Simulation summary

1. RhGa2Sn (space group Cmcm): DFT-r2SCAN resistivity times mean free path along worst axis 21.3 ×10⁻¹⁶ Ω m²
2. rhombohedral Na1 Nd1 Te2 (space group R3̄m): r2SCAN+rVV10 shifted to the HSE06 gap (remark: 4f levels left out) calculated onset above band gap 1.03 eV, onset of direct absorption at 10 per μm 2.77 eV, direct absorption at 589 nm 0.00 per μm, efficiency of an ideal solar cell 0.5 μm thick by direct absorption 4.6 %
3. trigonal Al2 Mg1 O6 Ti1 (space group P3̄m1): DFT-r2SCAN volume 11.1 Å³ per atom
4. monoclinic Br3 Cs2 Hg1 I1 (space group P2₁/m): r2SCAN+rVV10 field gradient Vzz (I) 55.8 ×10²¹ V/m², field gradient's asymmetry (I) 0.11, quadrupole coupling size (I) 928 MHz, highest NQR line (I) 278 MHz
5. triclinic Ba2 Mg1 Mo4 O22 Se4 (space group P1): r2SCAN+U elastic constant (C45) 0.3 GPa, elastic constant (C46) 0.3 GPa, elastic constant (C56) 0.9 GPa
6. Ti3Mn2Ag (space group P4/mmm): PBEsol+DMFT at 600 K with a fixed double counting magnetic ions' share of the states at the poorer edge of the gap by DMFT, taken as 0 if there is no gap or a wide band sets it 0.00 %, mean lasting moment of the Mn atoms by DMFT 0.19 μB
7. anorpiment (arsenic trisulfide) (space group P1̄), As-on-S antisite defect, Wyck. 2i, x/a = 0.5, y/b = 0.12, z/c = 0.76: r2SCAN+rVV10 with HSE06 band edges zero phonon line (hole capture at charge -1) 1.43 eV, relaxation energy (hole capture at charge -1) 0.47 eV, mean phonon energy (hole capture at charge -1) 18 meV, lower bound on the Huang Rhys factor (hole capture at charge -1) 26.3, classical barrier to nonradiative capture (hole capture at charge -1) 0.48 eV, emission peak if radiative (hole capture at charge -1) 0.95 eV
8. tetragonal Cu1 Ga1 N1 Sr1 (space group P4/nmm): DFT-HSE06 calculated band gap 0.00 eV